{"formula": "MgBeSn2As4", "sg": "I-4", "xc": "PET-MAD-S 1.6 (machine-learned potential)", "unit cell volume [Å³]": 398.4, "number of formula units Z": 2}
{"formula": "rock-salt NaF", "sg": "Fm-3m", "xc": "r²SCANh", "unit cell volume (8 atoms) [Å³]": 96.24}
{"formula": "Sc₄Au₂AgGa", "sg": "R3̄m, no. 166", "xc": "PET-OMat-S (machine-learned potential)", "unit cell volume (hexagonal axes) [Å³]": 474.0, "number of atoms in the cell": 24, "volume per atom [Å³]": 19.75}
{"formula": "In2AsSb", "sg": "P-4m2", "xc": "r2SCAN meta-GGA", "unit cell volume (4 atoms) [Å³]": 101.0}
{"formula": "C₁₈H₁₄N₂O₂Se₂", "sg": "P2₁/c, no. 14", "xc": "r²SCAN+D3(BJ)", "unit cell volume [Å³]": 761.3, "number of formula units Z": 2}
{"formula": "RbNi₄O₈", "sg": "Cmcm, no. 63", "xc": "r²SCAN+rVV10", "unit cell volume [Å³]": 728.0, "number of atoms in the cell": 52, "volume per atom [Å³]": 14.00}
{"formula": "CuCd₂GaSe₄", "sg": "I4̄2m, no. 121", "xc": "PET-OMat-S (machine-learned potential)", "unit cell volume (16 atoms) [Å³]": 416.9}
{"formula": "ZrMo₂O₈", "sg": "C2, no. 5", "xc": "r²SCAN+rVV10", "unit cell volume [Å³]": 280.9, "number of atoms in the cell": 22}
{"formula": "TaNbN₂", "sg": "P6̄m2, no. 187", "xc": "vdW-DF-C09", "unit cell volume [Å³]": 42.17, "number of formula units Z": 1}
{"formula": "alpha-MgH₂", "sg": "P4₂/mnm, no. 136", "xc": "DFT (PBEsol)", "unit cell volume [Å³]": 60.27, "number of atoms in the cell": 6, "volume per atom [Å³]": 10.04}
{"formula": "TiI₂F₂", "sg": "R3, no. 146", "xc": "r²SCAN+rVV10", "unit cell volume (hexagonal axes, Z = 9) [Å³]": 1218}
{"formula": "Cs2HgTa2O7", "sg": "Imm2", "xc": "r2SCAN meta-GGA", "unit cell volume (24 atoms) [Å³]": 391.4, "volume per atom [Å³]": 16.31}
{"formula": "ZnO", "sg": "P63mc", "xc": "DFT (PBE)", "unit cell volume (16 atoms) [Å³]": 198.4}
{"formula": "2H-YCuO2", "sg": "P63/mmc", "xc": "PET-OMat-S (machine-learned potential)", "unit cell volume (8 atoms) [Å³]": 124.5, "volume per atom [Å³]": 15.56}
{"formula": "ZnCu₇", "sg": "Fm3̄m, no. 225", "xc": "r2SCAN meta-GGA", "unit cell volume [Å³]": 374.7, "number of formula units Z": 4}
{"formula": "TaZr2Se4Te2", "sg": "P3m1", "xc": "SCAN+rVV10", "unit cell volume [Å³]": 242.8, "number of atoms in the cell": 9, "volume per atom [Å³]": 26.97}